Ca2Au3Al4Sn intermetallic in P-4m2
functional: r2SCAN meta-GGA
ρλ product along the least favorable axis: 22.2 ×10⁻¹⁶ Ω m²

zinc indium tin sulfide ZnInSnS4 in Imma
functional: r2SCAN meta-GGA
ρλ product along the least favorable axis: 44.2 ×10⁻¹⁶ Ω m²

Ca4PtAg2 in R-3m
functional: r2SCAN meta-GGA
ρλ product along the least favorable axis: 25.5 ×10⁻¹⁶ Ω m²

La5Rh2Ga intermetallic in I4/mcm
functional: r2SCAN meta-GGA
ρλ product along the least favorable axis: 29.3 ×10⁻¹⁶ Ω m²
spin polarization of the current: -4 %

yttrium ruthenium palladium boride YRuPd2B in P4/mmm
functional: r2SCAN meta-GGA
ρλ product along the least favorable axis: 53.2 ×10⁻¹⁶ Ω m²

silver vanadium telluride AgVTe4 in C2/m
functional: r2SCAN+rVV10
ρλ product along the least favorable axis: 178 ×10⁻¹⁶ Ω m²

TaCoPd2 intermetallic in Amm2
functional: r2SCAN meta-GGA
ρλ product along the least favorable axis: 50.1 ×10⁻¹⁶ Ω m²

La2YAg2 intermetallic in P2_1/m
functional: r2SCAN meta-GGA
ρλ product along the least favorable axis: 26.1 ×10⁻¹⁶ Ω m²